Simulation summary

[DFT (PBEsol)] As2Ga4InSb3 (space group R3m): frequency of the lowest Γ-point optical mode (negative values denote imaginary frequencies) = 28.36 cm⁻¹
[AM05] Ba3La (space group Fm-3m): frequency of the lowest Γ-point optical mode (negative values denote imaginary frequencies) = 60.96 cm⁻¹
[DFT (PBEsol)] C2SiTi (space group P3m1): frequency of the lowest Γ-point optical mode (negative values denote imaginary frequencies) = 201.0 cm⁻¹
[hybrid DFT (HSE06)] CGe2SiSn4 (space group Amm2), under uniaxial strain of +1.6% in the [100] direction, other dimensions fixed: frequency of the lowest Γ-point optical mode (negative values denote imaginary frequencies) = 49.01 cm⁻¹
[DFT (PBEsol)] Be3SeTe3Zn (space group Pm), (100) biaxial strain, ε = -2%: frequency of the lowest Γ-point optical mode (negative values denote imaginary frequencies) = 51.71 cm⁻¹
[hybrid DFT (HSE06)] CuAlSiSe4 (space group I-4): frequency of the lowest Γ-point optical mode (negative values denote imaginary frequencies) = 73.75 cm⁻¹
[MACE-MPA-0 (machine-learned potential)] HgZn3S2Se2 (space group R3m): frequency of the lowest Γ-point optical mode (negative values denote imaginary frequencies) = 24.26 cm⁻¹
[DFT-LDA] SrAg5 (space group F-43m), at 1 GPa: frequency of the lowest Γ-point optical mode (negative values denote imaginary frequencies) = 59.70 cm⁻¹
[DFT (PBEsol)] Y2AsN (space group P4/mmm), at 5 GPa: frequency of the lowest Γ-point optical mode (negative values denote imaginary frequencies) = -155.5 cm⁻¹
[hybrid DFT (HSE06)] Au3SSe3V (space group R3m), in the Ag3VSSe3 lattice: frequency of the lowest Γ-point optical mode (negative values denote imaginary frequencies) = 25.50 cm⁻¹
[DFT (PBEsol)] MoTi2Zn (space group Fm-3m): frequency of the lowest Γ-point optical mode (negative values denote imaginary frequencies) = 170.8 cm⁻¹, total EPC strength λ = 0.840, 300 K electron mean free path = 2.344 nm
[rigid-ion Morse (force field)] O4Sc2Zn (space group Fd-3m): frequency of the lowest Γ-point optical mode (negative values denote imaginary frequencies) = 177.5 cm⁻¹
[r2SCAN+D3(BJ)] At2Cd (space group R-3m), under an applied pressure of 1.5 GPa: frequency of the lowest Γ-point optical mode (negative values denote imaginary frequencies) = 42.97 cm⁻¹
[DFT (PBEsol)] AgCuNi2O4 (space group P-6m2): frequency of the lowest Γ-point optical mode (negative values denote imaginary frequencies) = 48.78 cm⁻¹
[MACE-MPA-0 (machine-learned potential)] CuMoNb2Ru4 (space group P4/mmm) (remark: doubtful: it relaxed to a cell whose proportions differ from the given one's by over 8%): frequency of the lowest Γ-point optical mode (negative values denote imaginary frequencies) = 92.47 cm⁻¹
[DFT (PBEsol)] CsRbKSb (space group F-43m): frequency of the lowest Γ-point optical mode (negative values denote imaginary frequencies) = 47.78 cm⁻¹, birefringence (ne − no) = 0.000
[HSE06+D3] BrI2Sc (space group C2/m), under an applied pressure of 1.5 GPa: frequency of the lowest Γ-point optical mode (negative values denote imaginary frequencies) = 37.04 cm⁻¹
[DFT (PBEsol)] NaYSeTe (space group R3m): frequency of the lowest Γ-point optical mode (negative values denote imaginary frequencies) = 105.2 cm⁻¹, lattice thermal conductivity at room temperature, averaged over x, y and z = 2.346 W/(m·K), lattice thermal conductivity κ⊥ (normal to c) at room temperature = 2.948 W/(m·K), lattice thermal conductivity κL along c at room temperature = 1.141 W/(m·K), average κL at room temperature (isotopically pure) = 2.377 W/(m·K)
[DFT (PBEsol)] thortveitite-type In2Ge2O7 (space group C2/m), +3.6% shear strain between [100] and [010]: frequency of the lowest Γ-point optical mode (negative values denote imaginary frequencies) = -66.71 cm⁻¹
[rVV10] SSnTe (space group P-3m1): frequency of the lowest Γ-point optical mode (negative values denote imaginary frequencies) = 24.81 cm⁻¹
[PET-MAD-S 1.6 (machine-learned potential)] AlBi2Ga2P (space group I-4m2): frequency of the lowest Γ-point optical mode (negative values denote imaginary frequencies) = 44.50 cm⁻¹
[PET-OMAD-S (machine-learned potential)] half-Heusler PtSnZr, uniaxial strain ε = +3% along [001]: frequency of the lowest Γ-point optical mode (negative values denote imaginary frequencies) = 157.8 cm⁻¹
[DFT (PBEsol)] Pt3Rh (space group Pm-3m): frequency of the lowest Γ-point optical mode (negative values denote imaginary frequencies) = 132.1 cm⁻¹
[DFT (PBEsol)] Ag2K2S4Th (space group C2/m), uniaxial strain ε = +1.6% along [100]: frequency of the lowest Γ-point optical mode (negative values denote imaginary frequencies) = 61.23 cm⁻¹